Computed values

[r²SCAN+rVV10 with HSE06 band edges] β-lead(II) oxide, Co atom occupying a Pb lattice site (remark: further charges may be stable): E_ZPL (hole capture, initial charge 0) = 1.62 eV, reorganisation energy λ for hole capture by a centre of charge 0 = 1.02 eV, average vibrational quantum for hole capture by a center of charge 0 = 47 meV, Huang–Rhys factor S (lower bound, hole capture, q = 0) = 21.6, classical energy barrier for hole capture by multiphonon emission at charge 0 = 0.09 eV
[r²SCAN with HSE06 band edges] scheelite-type YVO4 (I41/a), interstitial O: E_ZPL (hole capture, initial charge -2) = 2.57 eV, reorganisation energy λ for hole capture by a centre of charge -2 = 1.29 eV, average vibrational quantum for hole capture by a center of charge -2 = 35 meV, Huang–Rhys factor S (lower bound, hole capture, q = -2) = 36.4, classical energy barrier for hole capture by multiphonon emission at charge -2 = 0.32 eV, E_em (radiative h⁺ capture, initial charge -2) = 1.28 eV
[r²SCAN with HSE06 band edges] orthorhombic barium titanate (BaTiO3) (C2221), N atom occupying an O lattice site, crystallographic site 8c, frac. coords. [0.25, 0.08, 0.08] (remark: further charges may be stable): ZPL of the conduction-band-to-defect transition (initial charge state 0) = 2.19 eV
[r²SCAN with HSE06 band edges] orthorhombic disilicon dinitride oxide (Si2ON2) (Cmc21), O-on-N antisite (remark: further charges may be stable): E_ZPL (hole capture, initial charge -1) = 4.55 eV, reorganisation energy λ for hole capture by a centre of charge -1 = 1.32 eV, average vibrational quantum for hole capture by a center of charge -1 = 75 meV, Huang–Rhys factor S (lower bound, hole capture, q = -1) = 17.7, classical energy barrier for hole capture by multiphonon emission at charge -1 = 1.96 eV, E_em (radiative h⁺ capture, initial charge -1) = 3.22 eV
[r²SCAN with HSE06 band edges] orthorhombic AgCu2PS4 (Pmn21), Cl atom occupying a S lattice site, 4b site (0.22, 0.66, 0.63): ZPL of the conduction-band-to-defect transition (initial charge state 0) = 1.31 eV, reorganisation energy λ for electron capture by a centre of charge 0 = 0.58 eV, average phonon energy ⟨ħω⟩ for electron trapping at a defect of charge 0 = 30 meV, classical electron capture barrier ΔE_b (initial charge 0) = 0.24 eV, emission peak energy for radiative electron capture in charge state 0 = 0.74 eV, photoluminescence linewidth at 300 K for recombination of a conduction-band electron with the defect in charge state 0 = 0.43 eV
[r²SCAN with HSE06 band edges] Ag2BeSiS4 (I-4), Al on Be's site: E_ZPL (hole capture, initial charge -1) = 2.91 eV, reorganisation energy λ for hole capture by a centre of charge -1 = 0.53 eV, average vibrational quantum for hole capture by a center of charge -1 = 30 meV, Huang–Rhys factor S (lower bound, hole capture, q = -1) = 18.0, classical energy barrier for hole capture by multiphonon emission at charge -1 = 2.64 eV, E_em (radiative h⁺ capture, initial charge -1) = 2.38 eV
[r²SCAN with HSE06 band edges] monoclinic GaAlO3 (C2/m), N on O's site, site 4i at 0.5 0 0.24: E_ZPL (hole capture, initial charge -1) = 3.14 eV, reorganisation energy λ for hole capture by a centre of charge -1 = 1.09 eV, average vibrational quantum for hole capture by a center of charge -1 = 66 meV, Huang–Rhys factor S (lower bound, hole capture, q = -1) = 16.4, classical energy barrier for hole capture by multiphonon emission at charge -1 = 0.97 eV, E_em (radiative h⁺ capture, initial charge -1) = 2.06 eV
[r²SCAN with HSE06 band edges] chalcopyrite CdGeP2 (I-42d), Mn on Ge's site: ZPL of the conduction-band-to-defect transition (initial charge state 0) = 1.02 eV, reorganisation energy λ for electron capture by a centre of charge 0 = 0.15 eV, average phonon energy ⟨ħω⟩ for electron trapping at a defect of charge 0 = 28 meV, emission peak energy for radiative electron capture in charge state 0 = 0.87 eV
[r²SCAN with HSE06 band edges] monoclinic LiGaW2O8 (P2/c), Nb atom occupying a W lattice site: ZPL of the conduction-band-to-defect transition (initial charge state 0) = 3.60 eV
[r²SCAN+rVV10 with HSE06 band edges] rhombohedral scandium iodide (ScI3) (R-3), Li interstitial (remark: further charges may be stable): E_ZPL (hole capture, initial charge 0) = 2.45 eV, reorganisation energy λ for hole capture by a centre of charge 0 = 0.39 eV, average vibrational quantum for hole capture by a center of charge 0 = 23 meV, Huang–Rhys factor S (lower bound, hole capture, q = 0) = 17.1, classical energy barrier for hole capture by multiphonon emission at charge 0 = 2.76 eV, E_em (radiative h⁺ capture, initial charge 0) = 2.06 eV
[r²SCAN with HSE06 band edges] Ruddlesden-Popper barium orthostannate (I4/mmm), Gd atom occupying a Ba lattice site: E_ZPL (hole capture, initial charge -1) = 3.88 eV, reorganisation energy λ for hole capture by a centre of charge -1 = 0.79 eV, average vibrational quantum for hole capture by a center of charge -1 = 66 meV, Huang–Rhys factor S (lower bound, hole capture, q = -1) = 12.1, classical energy barrier for hole capture by multiphonon emission at charge -1 = 3.00 eV, E_em (radiative h⁺ capture, initial charge -1) = 3.08 eV
[r²SCAN with HSE06 band edges] In2MoO6 (P42/mnm), interstitial Mo (remark: further charges may be stable): E_ZPL (hole capture, initial charge +5) = 1.59 eV, reorganisation energy λ for hole capture by a centre of charge +5 = 0.48 eV, average vibrational quantum for hole capture by a center of charge +5 = 76 meV, Huang–Rhys factor S (lower bound, hole capture, q = +5) = 6.3, classical energy barrier for hole capture by multiphonon emission at charge +5 = 0.63 eV, E_em (radiative h⁺ capture, initial charge +5) = 1.11 eV
[r²SCAN with HSE06 band edges] triclinic Ag2CdZn3Ga2S8 (P1), vacancy on the Zn sublattice, site 1a: 0.49 0.83 0.76 (remark: further charges may be stable): ZPL of the conduction-band-to-defect transition (initial charge state -1) = 1.66 eV, reorganisation energy λ for electron capture by a centre of charge -1 = 0.27 eV, average phonon energy ⟨ħω⟩ for electron trapping at a defect of charge -1 = 32 meV, lower limit of the Huang-Rhys parameter for electron capture at q = -1 = 8.4, classical electron capture barrier ΔE_b (initial charge -1) = 1.81 eV, emission peak energy for radiative electron capture in charge state -1 = 1.39 eV
[r²SCAN with HSE06 band edges] monoclinic SrSiN2 (P21/c), O atom occupying a N lattice site, 4e site (0.29, 0.09, 0.92): E_ZPL (hole capture, initial charge -1) = 3.00 eV, reorganisation energy λ for hole capture by a centre of charge -1 = 0.99 eV, average vibrational quantum for hole capture by a center of charge -1 = 72 meV, Huang–Rhys factor S (lower bound, hole capture, q = -1) = 13.7, classical energy barrier for hole capture by multiphonon emission at charge -1 = 1.02 eV, E_em (radiative h⁺ capture, initial charge -1) = 2.01 eV
[r²SCAN with HSE06 band edges] monoclinic BaZn2(AsO4)2 (P21/c), F atom occupying an O lattice site, 4e site (0.44, 0.64, 0.62): E_ZPL (hole capture, initial charge -1) = 2.93 eV, reorganisation energy λ for hole capture by a centre of charge -1 = 1.33 eV, average vibrational quantum for hole capture by a center of charge -1 = 41 meV, Huang–Rhys factor S (lower bound, hole capture, q = -1) = 32.3, classical energy barrier for hole capture by multiphonon emission at charge -1 = 0.49 eV, E_em (radiative h⁺ capture, initial charge -1) = 1.61 eV
[r²SCAN with HSE06 band edges] wurtzite AlN (P63mc), interstitial Pt (remark: further charges may be stable): ZPL of the conduction-band-to-defect transition (initial charge state +1) = 3.79 eV, reorganisation energy λ for electron capture by a centre of charge +1 = 0.75 eV, average phonon energy ⟨ħω⟩ for electron trapping at a defect of charge +1 = 75 meV, lower limit of the Huang-Rhys parameter for electron capture at q = +1 = 10.1, classical electron capture barrier ΔE_b (initial charge +1) = 3.06 eV, emission peak energy for radiative electron capture in charge state +1 = 3.03 eV